First-principles data

crystal	space group	theory	result
Hf2Pd9Ag	P4/mmm	DFT (r2SCAN)	elastic stiffness C11 230 GPa; elastic stiffness C12 151 GPa; elastic stiffness C13 146 GPa; elastic stiffness C33 228 GPa; elastic stiffness C44 91.1 GPa; elastic stiffness C66 97.4 GPa
C8H5F	P21	r2SCAN+rVV10	elastic stiffness C11 14.0 GPa; elastic stiffness C12 5.8 GPa; elastic stiffness C13 6.7 GPa; elastic stiffness C22 15.6 GPa; elastic stiffness C23 10.4 GPa; elastic stiffness C33 22.7 GPa